AgNbTeO6 [P-31c] by r2SCAN => electrons per atom (filled shells, Te 5p) 1.2, band centre from the valence band top (filled shells, Te 5p) -6.77 eV, electrons per atom (filled shells, O 2p) 4.9, band centre from the valence band top (filled shells, O 2p) -3.82 eV
Np2CmO6 [C2] by r²SCAN+U => electrons per atom (filled shells, Cm 5f) 7.1, band centre from the valence band top (filled shells, Cm 5f) -1.42 eV, electrons per atom (filled shells, O 2p) 4.7, band centre from the valence band top (filled shells, O 2p) -3.45 eV
Pd₃ZnSb [P2₁/m] by r2SCAN => electrons per atom (filled shells, Pd 4d) 9.4, band centre from the Fermi level (filled shells, Pd 4d) -3.16 eV, electrons per atom (filled shells, Zn 3d) 10, band centre from the Fermi level (filled shells, Zn 3d) -7.57 eV, electrons per atom (filled shells, Sb 5s) 1.6, band centre from the Fermi level (filled shells, Sb 5s) -10.16 eV
K₂PuHfO₆ [Fm-3m] by r²SCAN+U => electrons per atom (filled shells, K 3p) 6.0, band centre from the valence band top (filled shells, K 3p) -12.06 eV, electrons per atom (filled shells, Pu 6d) 1.6, band centre from the valence band top (filled shells, Pu 6d) -3.55 eV, electrons per atom (filled shells, Pu 5f) 4.7, band centre from the valence band top (filled shells, Pu 5f) -2.36 eV
delta-lanthanum metaborate by r2SCAN => electrons per atom (filled shells, O 2p) 4.9, band centre from the valence band top (filled shells, O 2p) -3.17 eV
K2AgMnBr6 [P21/c] by r²SCAN+U+rVV10 => electrons per atom (filled shells, Br 4p) 5.6, band centre from the Fermi level (filled shells, Br 4p) -2.09 eV
Ca2MgAg3 [P63/mmc] by r2SCAN => electrons per atom (filled shells, Ag 4d) 9.9, band centre from the Fermi level (filled shells, Ag 4d) -4.99 eV
HfNbSn4 [I4/mcm] by r2SCAN => electrons per atom (filled shells, Hf 5d) 2.9, band centre from the Fermi level (filled shells, Hf 5d) -2.10 eV, electrons per atom (filled shells, Nb 4d) 4.5, band centre from the Fermi level (filled shells, Nb 4d) -1.69 eV, electrons per atom (filled shells, Sn 5s) 1.4, band centre from the Fermi level (filled shells, Sn 5s) -7.04 eV
SrCa₄La [P4/mmm] by r2SCAN => electrons per atom (filled shells, La 5d) 2.7, band centre from the Fermi level (filled shells, La 5d) -0.77 eV, electrons per atom (filled shells, La 4f) 0.1, band centre from the Fermi level (filled shells, La 4f) -0.41 eV
C20H20Br4I2N4 [P-1] by r²SCAN+rVV10 => electrons per atom (filled shells, C 2p) 2.7, band centre from the valence band top (filled shells, C 2p) -5.50 eV, electrons per atom (filled shells, H 1s) 0.7, band centre from the valence band top (filled shells, H 1s) -5.90 eV, electrons per atom (filled shells, N 2p) 3.3, band centre from the valence band top (filled shells, N 2p) -4.51 eV
Cs₄AcPa₃O₁₂ [Im-3m] by r2SCAN => electrons per atom (filled shells, Cs 5p) 5.9, band centre from the Fermi level (filled shells, Cs 5p) -6.35 eV, electrons per atom (filled shells, Ac 6d) 1.2, band centre from the Fermi level (filled shells, Ac 6d) -2.80 eV, electrons per atom (filled shells, Ac 5f) 0.5, band centre from the Fermi level (filled shells, Ac 5f) -2.29 eV
AcAu₂In₂ [I4/mmm] by r2SCAN => electrons per atom (filled shells, Ac 6d) 2.1, band centre from the Fermi level (filled shells, Ac 6d) -2.68 eV, electrons per atom (filled shells, Ac 5f) 0.4, band centre from the Fermi level (filled shells, Ac 5f) -2.99 eV, electrons per atom (filled shells, Au 5d) 9.5, band centre from the Fermi level (filled shells, Au 5d) -4.87 eV
CaPt₄Zn₈ [I4/mmm] by r2SCAN => electrons per atom (filled shells, Pt 5d) 9.3, band centre from the Fermi level (filled shells, Pt 5d) -3.73 eV, electrons per atom (filled shells, Zn 3d) 10, band centre from the Fermi level (filled shells, Zn 3d) -7.59 eV
MgTa₂Pt₉ [P4/mmm] by r2SCAN => electrons per atom (filled shells, Ta 5d) 3.8, band centre from the Fermi level (filled shells, Ta 5d) -4.65 eV, electrons per atom (filled shells, Pt 5d) 9.0, band centre from the Fermi level (filled shells, Pt 5d) -4.22 eV
Y4Ni10Ga21 [C2/m] by r2SCAN => electrons per atom (filled shells, Y 4d) 2.4, band centre from the Fermi level (filled shells, Y 4d) -2.94 eV, electrons per atom (filled shells, Ni 3d) 8.9, band centre from the Fermi level (filled shells, Ni 3d) -2.16 eV, electrons per atom (filled shells, Ga 4s) 1.1, band centre from the Fermi level (filled shells, Ga 4s) -6.75 eV
Ti₄Mo₃Pd [Pmmm] by r2SCAN => electrons per atom (filled shells, Ti 3d) 2.8, band centre from the Fermi level (filled shells, Ti 3d) -1.53 eV, electrons per atom (filled shells, Mo 4d) 5.5, band centre from the Fermi level (filled shells, Mo 4d) -1.68 eV, electrons per atom (filled shells, Pd 4d) 9.2, band centre from the Fermi level (filled shells, Pd 4d) -3.96 eV